DFT results

At the SCAN level, tetragonal GaBAs2 (space group P-4m2) (-1.2% uniaxial strain along [110]) shows an elastic strain energy of 1.054 meV per atom and a tension-positive uniaxial stress of -1.577 GPa.

At the PBE+D3(BJ) level, trigonal SrGaSnH (space group P3m1) (-0.8% biaxial strain in the (0001) plane) shows an elastic strain energy of 0.976 meV per atom and an average in-plane stress (tensile positive) of -0.995 GPa.